Y2ScIrGa3SnGe (Pm)
functional: HSE06
unit cell volume (Z = 1): 178.7 Å³

SrPd4Sb2 (P42/mnm)
functional: r²SCAN
cell volume V (14 atoms): 282.2 Å³
volume per atom: 20.16 Å³